DFT results

Formula & System & Method & Remark & Standard deviation over sites of the transition level above valence band (0/-2) [eV] \\
\hline
amorphous HfO2 & Zn on Hf's site & HSE06 & this method failed its lab check; a learned potential made the glass; the carrier often lies away from the defect & 0.24 \\